First-principles data

Formula, Symmetry, System, Functional, Remark, Result
SnGe3Se4, Pm, -, r2SCAN and r2SCAN+rVV10, -, largest component of the Pockels tensor 4.31 pm/V; (n³r)_max 208 pm/V; largest n³r divided by the dielectric constant along the field 9.90 pm/V
C₁₄H₂₈MnN₂O₁₂S₂, "P-1, No. 2", -, r2SCAN+rVV10, -, spin splitting between the valence band edges 1.27 eV; spin splitting between the conduction band edges 0.00 eV
SbSe, Cmce, "temperature: 600, bands: hse06, carriers: electrons, doping: 19", "AMSET without the carriers' screening of phonons (r2SCAN's bands fitted to HSE06's, with spin-orbit coupling)", -, "relative contribution of polar optical phonons to electron scattering in the pure crystal at 600 K 93 %; Fröhlich scattering rate for electrons in the pristine material at 600 K 126.9 per ps; electron conductivity σn at 600 K (10¹⁹ electrons/cm³, AMSET) 68 S/cm; thermoelectric power from AMSET for 10¹⁹ electrons/cm³ at 600 K -319 μV/K"
HfIr2Ga, I4/mmm, -, GGA-PBEsol, without LO-TO splitting, maximum zone-center phonon frequency (no LO-TO splitting) 199 cm^-1
Rb3DyO3, C2/m, -, derived from HSE06 under pressure (with r2SCAN+rVV10's cells and pressures), 4f levels left out, magnitude of the band gap volume deformation potential (HSE06) 1.72 eV
UK₂O₄, "I4/mmm, No. 139", Kᵢ, DD-RSH-CAM, -, charge-state transition level (+/0) referenced to the VBM 3.86 eV; donor ionization energy (+/0) 2.36 eV
Fm-3m LaBi(100) on P42/nmc HfO2(001), -, -, r2SCAN+rVV10, this method failed a lab check: work of separation, interface separation energy 0.81 J/m^2
Pd₃CoY₄, "Pmm2, No. 25", -, r²SCAN, -, max. atomic-sphere spin moment ms 1.37 Bohr magnetons
Hg2Tl6Te3, P-1, -, r2SCAN+rVV10, -, interband absorption edge 0.42 eV; percentage of solar radiation absorbed by an opaque slab 46 %; visible transmittance T_vis at a film thickness of 10 nm 16 %; bandwidth of hyperbolic dispersion 0.00 eV; mean imaginary part of the interband dielectric function from 800 to 2500 nm 15
SnFeCaSrO₆, "F-43m, No. 216", -, HSE, -, calculated electronic band gap 0.00 eV
LaB₂C₂, "I4/mcm, No. 140", -, r²SCAN, -, D(EF) 0.16 per eV per atom
ScBaSe₂, "R-3m, No. 166", -, r2SCAN+rVV10, -, electric field gradient Vzz at Ba -8.60 ×10²¹ V/m²; asymmetry parameter of the electric field gradient at Ba 0.00; magnitude of the Ba quadrupole coupling constant 49.1 MHz; highest nuclear quadrupole resonance frequency of barium 24.5 MHz; electric field gradient Vzz at Sc 0.09 ×10²¹ V/m²; asymmetry parameter of the electric field gradient at Sc 0.00
CdF₂(111) on a WSe₂(0001) substrate, -, -, r2SCAN+rVV10 with HSE06 band edges, -, VBO (film relative to the substrate) -4.16 eV; CBO (film relative to the substrate) -0.352 eV
full-Heusler TiCo₂Si, -, -, r²SCAN, "metallic, and in good metals electrons carry most of the heat", Pugh's ratio B/G 1.86; longitudinal wave speed cL 7.37 km s⁻¹; shear sound velocity 4.12 km s⁻¹; Debye-averaged speed of sound 4.59 km s⁻¹; Debye temperature 603 K; theoretical minimum κL 1.7 W/m-K
W₄Ta, "R-3m, No. 166", "+2% biaxial strain in (11-20), no Poisson relaxation", EAM (force field), -, E_strained − E_unstrained 24.88 meV/atom; ⟨σ∥⟩ (tension positive) 11.68 GPa
Zn₄Pd₃MgSr₂, "P-4m2, No. 115", -, r²SCAN, -, mean atomic volume 20.4 Å^3/atom